{"compound": "hexagonal InLa3Mg3Pt2", "space_group": "P-62m", "method": "r2SCAN", "CIELAB lightness L*": 79, "CIELAB red-green coordinate a*": 0.00, "yellowness (b*)": 4, "CIE 1976 a,b chroma": 4}
{"compound": "orthorhombic Al2MgZn6", "space_group": "Immm", "method": "r2SCAN", "CIELAB lightness L*": 93, "CIELAB red-green coordinate a*": 1, "yellowness (b*)": 0.00, "CIE 1976 a,b chroma": 1}
{"compound": "hexagonal Ga3RuZr2", "space_group": "P63/mmc", "method": "r2SCAN", "CIELAB lightness L*": 76, "CIELAB red-green coordinate a*": 1, "yellowness (b*)": 2, "CIE 1976 a,b chroma": 3}
{"compound": "Ba2Ga3Al4Si", "space_group": "P-4m2", "method": "r2SCAN", "CIELAB lightness L*": 82, "CIELAB red-green coordinate a*": -1, "yellowness (b*)": -2, "CIE 1976 a,b chroma": 2}
{"compound": "rhombohedral NPtV2", "space_group": "R-3m", "method": "r2SCAN", "CIELAB lightness L*": 84, "CIELAB red-green coordinate a*": -5, "yellowness (b*)": 8, "CIE 1976 a,b chroma": 10}
{"compound": "tetragonal Al2Cu3PdTi2", "space_group": "P-4m2", "method": "r2SCAN", "CIELAB lightness L*": 70, "CIELAB red-green coordinate a*": 1, "yellowness (b*)": 3, "CIE 1976 a,b chroma": 3}
{"compound": "Ca2Ir3PtSi4", "space_group": "P-4m2", "method": "r2SCAN", "CIELAB lightness L*": 80, "CIELAB red-green coordinate a*": 3, "yellowness (b*)": 11, "CIE 1976 a,b chroma": 11}
{"compound": "AgGaAl", "space_group": "I4mm", "method": "r2SCAN", "CIELAB lightness L*": 92, "CIELAB red-green coordinate a*": 0.00, "yellowness (b*)": -2, "CIE 1976 a,b chroma": 2}
{"compound": "orthorhombic Ag11Ba3", "space_group": "Immm", "method": "r2SCAN", "CIELAB lightness L*": 82, "CIELAB red-green coordinate a*": 0.00, "yellowness (b*)": 2, "CIE 1976 a,b chroma": 2}
{"compound": "Hf3Ni2RhAl3", "space_group": "P-62m", "method": "r2SCAN", "CIELAB lightness L*": 80, "CIELAB red-green coordinate a*": -1, "yellowness (b*)": 2, "CIE 1976 a,b chroma": 2}
{"compound": "orthorhombic Rh4Sn3Sr2", "space_group": "Cmce", "method": "r2SCAN", "CIELAB lightness L*": 78, "CIELAB red-green coordinate a*": 2, "yellowness (b*)": 5, "CIE 1976 a,b chroma": 5}
{"compound": "hexagonal Bi4In6Sn", "space_group": "P-6m2", "method": "r²SCAN+rVV10", "CIELAB lightness L*": 90, "CIELAB red-green coordinate a*": 0.00, "yellowness (b*)": -2, "CIE 1976 a,b chroma": 2}